DFT results

r2SCAN+rVV10 run on NpY3Cs3Se8 in R-3m, No. 166, recoil-free γ-ray resonance absorption by neptunium-237 finished: neptunium isomer shift referenced to NpAl2 = -1 mm/s
r²SCAN run on Cd11Np in Pm-3m, No. 221, recoil-free γ-ray resonance absorption by neptunium-237 finished: neptunium isomer shift referenced to NpAl2 = 30 mm/s